Within r2SCAN with spin–orbit coupling, holes in the valence band of Cu₂CdSiS₄ (I4̄2m) is found to have a Seebeck coefficient at 300 K and a carrier concentration of 1e+18 cm⁻³ of 607 μV K⁻¹, a Seebeck coefficient at 300 K and a carrier concentration of 1e+19 cm⁻³ of 412 μV K⁻¹, a Seebeck coefficient at 300 K and a carrier concentration of 1e+20 cm⁻³ of 239 μV K⁻¹ and a Seebeck coefficient at 300 K and a carrier concentration of 1e+21 cm⁻³ of 116 μV K⁻¹.
Within r2SCAN+rVV10, Pm-3m YZn(100) on I4/mmm Ba4As2O(001) is found to have a shortest nearest-neighbor distance across the interface of 2.41 Å and a potential step due to the interface dipole of 1.56 eV.
Within DFT (r2SCAN), Ti₂NbZn₂ (P1̄) is found to have a plasma frequency ω_p of 2.59 eV, a Fermi velocity v_F (rms) of 2.26 ×10⁵ m/s, a ρ_0λ product of 18.0 ×10⁻¹⁶ Ω m², a min. plasma freq. of 2.24 eV, a plasma frequency along the direction where it is highest of 3.01 eV and a product of bulk resistivity and mean free path (ρ_0λ) along the optimal axis of 14.4 ×10⁻¹⁶ Ω m².
Within r2SCAN+rVV10 and r2SCAN, InAlSb2 (I-42d) is found to have a stiffness coefficient c11 of 76.3 GPa, a stiffness coefficient c12 of 39.6 GPa, a stiffness coefficient c13 of 39.8 GPa, a stiffness coefficient c33 of 76.4 GPa, a stiffness coefficient c44 of 35.2 GPa and a stiffness coefficient c66 of 35.2 GPa.
Within r2SCAN+rVV10, C₁₁H₁₄ClNO (P1̄) is found to have an effective mass of electrons at an angle of 8° to the crystallographic a axis of 2.4 m₀, an electron effective mass m_e* (17° off the b-axis) of 5.0 m₀ and an electron effective mass at 16° from the normal to the ab plane of 7.6 m₀.
Within r2SCAN with spin–orbit coupling, electrons as charge carriers in AgHg₂AlTe₄ (I4̄2m) (remark: The undoped crystal's own electrons and holes change the coefficient by 10 μV/K or more up to 10¹⁸ per cm³ at 600 K and up to 10¹⁸ at 900 K, and the second set's often at heavier doping and lower temperature too. Those values hang on the gap, and on giving electrons and holes the same relaxation time. r2SCAN usually makes a gap too narrow. HSE06 gives these bands a gap of 0.74 eV) is found to have a maximum S²σ/τ at 300 K of 2.4 ×10¹⁰ W/(m K² s), a maximum S²σ/τ at 600 K of 8.3 ×10¹⁰ W/(m K² s) and a maximum S²σ/τ at 900 K of 16 ×10¹⁰ W/(m K² s).
Within r2SCAN+rVV10, Fe₂NbN₂ (P3̄) is found to have a shear modulus of 70 GPa and an E-modulus of 186 GPa.
F on O's site in CaBi2O4 (C2/c) (site 8f at 0.1 0.06 0.28, in the growth that favours it most) was studied in r2SCAN with HSE06 band edges, where its ΔE_f(q = +1) with the Fermi energy at the VBM equals -1.90 eV and its ΔE_f(q = -1) with the Fermi energy at the VBM equals 4.77 eV.
rubidium lithium molybdate (I4̄) was studied in PET-OMat-S+D3(BJ) (machine-learned potential), where its lowest optical phonon frequency at Γ (imaginary shown as negative) equals 82.21 cm^-1.
YHf₂N₃ (P3̄m1) was studied in DFT (r2SCAN), where its shear modulus equals 170 GPa and its E-modulus equals 412 GPa.
K₂La₂PaSe₆ (C2/m) was studied in r2SCAN+rVV10, where its b-axis electron effective mass equals 2.7 m₀, its effective mass of electrons at an angle of 4° to the crystallographic a axis equals 3.0 m₀ and its electron effective mass at 4° from the normal to the ab plane equals 11 m₀.
Rb₂V₄O₉ (P4₂/m) was studied in r2SCAN+U, where its ab-plane hole mass equals 11 m₀.
InAl3N4 (P3m1) (+0.8% biaxial strain in the (0001) plane) was studied in hybrid DFT (HSE06), where its calculated VBM–CBM gap equals 2.64 eV.
Within DFT (r2SCAN), Ba₃Mg₂Cu₂P₄ (P3̄m1) is found to have a shear modulus of 40.3 GPa, an E-modulus of 98.4 GPa, a Poisson ratio of 0.22, a crystal density of 4.45 g/cm³, a bulk modulus of 59.1 GPa and an A_U of 0.03.
Ba₂NiPtO₆ (Fm3̄m) was studied in r2SCAN+U, where its volume dependence of the magnetic moment, ∂ln m/∂ln V equals 0.01 and its bulk modulus equals 139 GPa.
C₁₃H₁₇NO₃ (P1̄) was studied in r2SCAN+rVV10, where its stiffness coefficient c24 equals -0.5 GPa, its stiffness coefficient c25 equals 2.3 GPa, its stiffness coefficient c26 equals -0.4 GPa, its stiffness coefficient c34 equals 4.2 GPa, its stiffness coefficient c35 equals 5.8 GPa and its stiffness coefficient c36 equals 3.8 GPa.
Within r2SCAN+U+rVV10, C₁₄H₂₈CoN₂O₁₂ (P1̄) is found to have a compression modulus of 17 GPa.
Within DFT-PBEsol, ordered Cd₀.₇₅Mg₀.₂₅Se₀.₅Te₀.₅ (P3m1) is found to have a lowest optical phonon frequency at Γ (imaginary shown as negative) of 24.42 cm^-1, an orientation-averaged phonon thermal conductivity at 300 K of 3.931 W/(m K), a lattice thermal conductivity perpendicular to the c axis at 300 K of 4.140 W/(m K), a c-axis lattice thermal conductivity at 300 K of 3.513 W/(m K) and a mean phonon thermal conductivity κ_ph at 300 K, excluding phonon-isotope scattering of 3.998 W/(m K).
Within DFT (r2SCAN), VAgAu2 (P4/mmm) is found to have an avg. Bader vol. (V) of 10.8 Å^3, an avg. Bader vol. (Ag) of 16.3 Å^3 and an avg. Bader vol. (Au) of 19.9 Å^3.
Within HSE06+D3, ordered GaSe₀.₂₅S₀.₇₅ (Pm) is found to have an average volume per atom of 22.9 Å³ per atom.
Fluorine replacing sulfur in indium monosulfide (Pnnm) was studied in DD-RSH-CAM, where its (+/-) CTL above the VBM equals 1.89 eV and its (+/-) CTL below the CBM equals 0.51 eV.
Within DFT (r2SCAN), Hf₃PtN (Pnma) is found to have a compression modulus of 191 GPa.
AuGeP (C2) was studied in HSE06 with spin–orbit coupling, where its intrinsic thermopower along the third most conductive direction at 300 K equals 473 μV K⁻¹, its intrinsic thermopower along the third most conductive direction at 600 K equals 437 μV K⁻¹ and its intrinsic thermopower along the third most conductive direction at 900 K equals 329 μV K⁻¹.
Within r2SCAN+U, Cr₂TiO₅ (Cmcm) is found to have an ω_max of 832 cm^-1, a highest zone-center longitudinal optical phonon frequency of 832 cm^-1, a phonon band centre of 416 cm^-1, a Debye temperature from the mean phonon frequency of 798 K, a widest gap in the phonon density of states of 0 cm^-1 and a zero-point vibrational energy (ZPVE) of 77.3 meV per atom.
TaSi₁₅B₈P₈ (C2) was studied in DFT (r2SCAN), where its E_form equals -0.13 eV per atom.
PtCuZn₃ (C2/c) was studied in DFT (r2SCAN), where its hyperbolic bandwidth equals 0.00 eV and its average interband contribution to Im(ε) in the 800–2500 nm range equals 39.
BaSrTe4 (P4/nbm) (at 300 K) was studied in r2SCAN+rVV10, where its lattice thermal conductivity (κ_l) along [100] equals 1.6 W/(m K), its κ_L,b equals 1.6 W/(m K) and its κ_L along c equals 1.4 W/(m K).
Within r2SCAN+U, YCo3O6 (C2/m) is found to have a root mean square displacement (RMSD) of Y along the crystallographic a axis at 298 K of 0.074 Å, a √⟨u_b²⟩ of Y at 298 K of 0.074 Å, an rms vibrational amplitude of yttrium in the c direction at 298 K of 0.056 Å, a root mean square displacement (RMSD) of Co along the crystallographic a axis at 298 K of 0.047 Å, a √⟨u_b²⟩ of Co at 298 K of 0.047 Å and an rms vibrational amplitude of cobalt in the c direction at 298 K of 0.055 Å.
La₂Cu₄Al₅ (Fmmm) was studied in DFT (r2SCAN), where its calculated VBM–CBM gap equals 0.00 eV.
A sulfur vacancy in Ag₃TaS₄ (P4̄3m) (at the allowed chemical potentials that minimize its formation energy) was studied in r2SCAN+rVV10 with HSE06 band edges, where its formation energy for E_F in the middle of the band gap equals 2.11 eV.
BiMgSe2I (C2/m) was studied in r2SCAN+rVV10, where its d_NN(Mg–Se) equals 2.68 Å, its d_NN(Bi–Se) equals 2.71 Å and its d_NN(Mg–I) equals 2.87 Å.
Within DFT (r2SCAN), MgZr₂Pt₉ (P4/mmm) (-1% (110) biaxial strain) is found to have an average volume per atom of 15.7 Å³ per atom.